Computed values

Crystal; Space group; Functional; Result; observed
monoclinic Sc6C2O2N; C2/m; DFT-r2SCAN; "ΔE_hull 1 meV/atom; cohesive energy (E_coh) 6.50 eV per atom; total DOS at the Fermi energy 0.22 per eV per atom; band-structure Sommerfeld coefficient γ_band 5.7 mJ/(mol K²); D_calc 3.95 g/cm3"; -
triclinic Cr12BP3; P1; DFT-r2SCAN; "ΔE_hull 94 meV/atom; cohesive energy (E_coh) 3.82 eV per atom; total DOS at the Fermi energy 0.39 per eV per atom; band-structure Sommerfeld coefficient γ_band 14.6 mJ/(mol K²); D_calc 6.12 g/cm3"; -
monoclinic Sr3Ce2UP6; C2/m; r²SCAN+rVV10; "ΔE_hull 0.0 meV/atom; cohesive energy (E_coh) 4.94 eV per atom; total DOS at the Fermi energy 0.89 per eV per atom; band-structure Sommerfeld coefficient γ_band 25.1 mJ/(mol K²); D_calc 5.07 g/cm3; heat of formation with spin-orbit effects included -1.466 eV per atom"; -
tetragonal CaPdBN; P4/nmm; DFT-r2SCAN; "ΔE_hull 11 meV/atom; cohesive energy (E_coh) 5.33 eV per atom; total DOS at the Fermi energy 0.09 per eV per atom; band-structure Sommerfeld coefficient γ_band 0.88 mJ/(mol K²); D_calc 5.28 g/cm3"; -
hexagonal Ba5GaAl5; P-6m2; DFT-r2SCAN; "ΔE_hull 17 meV/atom; cohesive energy (E_coh) 3.13 eV per atom; total DOS at the Fermi energy 0.49 per eV per atom; band-structure Sommerfeld coefficient γ_band 12.8 mJ/(mol K²); D_calc 4.17 g/cm3"; -
rhombohedral CuS2; R-3m; DFT-r2SCAN; "ΔE_hull 42 meV/atom; cohesive energy (E_coh) 3.42 eV per atom; total DOS at the Fermi energy 0.43 per eV per atom; band-structure Sommerfeld coefficient γ_band 3.03 mJ/(mol K²); D_calc 4.11 g/cm3"; CuS2 (pyrite type, Pa-3): density 4.24 g/cm³
orthorhombic Sc2Pt5Si3; Cmc2_1; DFT-r2SCAN; "ΔE_hull 76 meV/atom; cohesive energy (E_coh) 6.09 eV per atom; total DOS at the Fermi energy 0.38 per eV per atom; band-structure Sommerfeld coefficient γ_band 8.9 mJ/(mol K²); D_calc 12.08 g/cm3; heat of formation with spin-orbit effects included -1.029 eV per atom"; -
NiIr2Ge3; R-3c; DFT-r2SCAN; "ΔE_hull 45 meV/atom; cohesive energy (E_coh) 5.38 eV per atom; total DOS at the Fermi energy 0.39 per eV per atom; band-structure Sommerfeld coefficient γ_band 5.46 mJ/(mol K²); D_calc 11.76 g/cm3; heat of formation with spin-orbit effects included -0.280 eV per atom"; -